## MoO₃ (R3c)
r²SCAN results
remark: signs depend on the cell's orientation
electronic EO coefficient r51^el: -4.17 pm/V
electronic EO coefficient r33^el: -6.20 pm/V
electronic EO coefficient r22^el: -1.93 pm/V
electronic EO coefficient r13^el: -3.39 pm/V

## ZnP₂ (Pna2₁)
r²SCAN results
remark: signs depend on the cell's orientation
electronic EO coefficient r42^el: 1.69 pm/V
electronic EO coefficient r23^el: 1.73 pm/V
electronic EO coefficient r33^el: 1.31 pm/V
electronic EO coefficient r13^el: -1.06 pm/V
electronic EO coefficient r51^el: -0.97 pm/V

## AgAlSiSe₄ (I-4)
r2SCAN and r2SCAN+rVV10 results
remark: signs depend on the cell's orientation
electronic EO coefficient r41^el: -1.95 pm/V
electronic EO coefficient r63^el: -1.88 pm/V
electronic EO coefficient r51^el: 0.17 pm/V
electronic EO coefficient r13^el: 0.17 pm/V

## Mg3ZnSe4 (P-43m)
r2SCAN and r2SCAN+rVV10 results
remark: signs depend on the cell's orientation
electronic EO coefficient r41^el: -1.00 pm/V